First-principles data

Task: estimate the DFT (r2SCAN) result for monoclinic InGa2Te3 [C2/m, monoclinic].
Answer: ρ_calc 5.17 g/cm3, energy relative to competing phases 18 meV atom⁻¹ and crystal binding energy relative to isolated atoms 2.92 eV per atom

Task: estimate the DFT (r2SCAN) result for CaLa2TiO6 [P21/c] (at 300 K).
Answer: κ_L 2.9 W m⁻¹ K⁻¹, lattice thermal conductivity κ_l in the absence of isotopic disorder 2.9 W m⁻¹ K⁻¹, κ_ph with boundary scattering for 100 nm grains 2.1 W m⁻¹ K⁻¹, lattice thermal diffusivity 1.1 mm²/s, C_V 2.49 MJ/(m³ K) and heat-capacity-weighted anharmonic linewidth-to-frequency ratio in percent 3.9

Task: estimate the r2SCAN+rVV10 and r2SCAN result for trigonal Zn2TeSe [P3m1, trigonal].
Answer: position of the strongest Raman peak 157 cm⁻¹, integrated intensity of the strongest Raman line as a percentage of the total 55, scattering efficiency of the most intense Raman band 140 ×10⁻⁹ per cm per sr, total Raman scattering efficiency 260 ×10⁻⁹ per cm per sr and average electronic permittivity ε_el 7.07

Q: What does DFT (r2SCAN) give for tetragonal Pt3CuZn2 [P4/mmm, tetragonal]?
A: The intensity reflection coefficient at 450 nm is 56 %, the intensity reflection coefficient at 550 nm is 58 %, the intensity reflection coefficient at 633 nm is 59 % and the intensity reflection coefficient at 650 nm is 59 %.

Task: estimate the rVV10 result for trigonal ZrNb2Se4Te2 [P3m1, trigonal].
Answer: D(E) averaged from about 0.2 eV below to about 0.2 eV above E_F 0.643 states/eV per atom, Voigt–Reuss–Hill shear modulus 23.07 GPa, polycrystalline Young's modulus (Hill) 57.41 GPa, elastic stiffness c11 96.26 GPa, elastic stiffness c12 23.09 GPa and elastic stiffness c13 16.74 GPa

Q: What does DFT (r2SCAN) give for orthorhombic LaAm3N4 [Cmmm, orthorhombic]?
A: The worst-axis ρ_0λ is 46.2 ×10⁻¹⁶ Ω m² and the spin polarisation of the current is 100 %.

Task: estimate the DFT (r2SCAN) result for orthorhombic MgPt2Al5 [Immm, orthorhombic].
Answer: plasma energy ħω_p 5.34 eV, root-mean-square Fermi velocity 7.61 ×10⁵ m/s, figure of merit ρ_0λ 14.0 ×10⁻¹⁶ Ω m², ω_p,min 4.72 eV, highest plasma frequency ω_p in any direction 6.33 eV and product of resistivity and electron mean free path along the most favourable axis 10.3 ×10⁻¹⁶ Ω m²

Q: What does DFT (r2SCAN) give for ScAg5Zn2 [Amm2]?
A: The worst-axis ρ_0λ is 14.0 ×10⁻¹⁶ Ω m².

Task: estimate the DFT (r2SCAN) result for orthorhombic Fe5Al [Cmmm, orthorhombic].
Answer: mean atomic volume 12.1 Å³/atom

Task: estimate the DFT (r2SCAN) result for FeNiRuAl [F-43m].
Answer: shortest Fe–Ni distance 2.53 Å, shortest Fe–Ru distance 2.53 Å and shortest Ni–Al distance 2.53 Å

Task: estimate the G0W0+BSE result for cubic MgS2 [Pa-3, cubic] (+2% (001) biaxial strain).
Answer: binding energy of the first direct exciton 0.646 eV and BSE refractive index at 589 nm 2.306

Task: estimate the DFT-PBEsol result for In3GaNAs3 [P3m1].
Answer: lowest Γ-point phonon frequency excluding acoustic modes (imaginary reported as negative) 33.60 cm⁻¹

Q: What does DFT (r2SCAN) give for tetragonal Mg4Ag15Ga [P4/mmm, tetragonal]?
A: The hyperbolic window width is 0.00 eV and the average interband dielectric loss factor ε″ over the 800–2500 nm band is 12.

Task: estimate the DFT (r2SCAN) result for monoclinic V3Ni6Al [P21/m, monoclinic].
Answer: Fermi-level DOS projected onto V 3d orbitals (per eV per V atom) 1.13, Fermi-level DOS projected onto Ni 3d orbitals (per eV per Ni atom) 0.60 and Fermi-level DOS projected onto Al 3p orbitals (per eV per Al atom) 0.17

Task: estimate the DFT (r2SCAN) result for Ga on In's site in amorphous In2O3 (mean over sites) (remark: the same calculation in HSE06 failed its lab check; a learned potential made the glass).
Answer: (+1/0) CTL above the VBM 0.05 eV

Task: estimate the r2SCAN+rVV10 shifted to the HSE06 gap result for Sb2XeF14 [P-1].
Answer: threshold energy for direct absorption of 1 per micrometer 4.53 eV, calculated optical absorption onset relative to E_g 0.08 eV, threshold energy for direct absorption of 10 per micrometer 5.83 eV, α_direct at λ = 589 nm 0.00 per μm and ideal solar conversion efficiency of a 0.5 micron thick PV cell without phonon-assisted absorption 0.0 %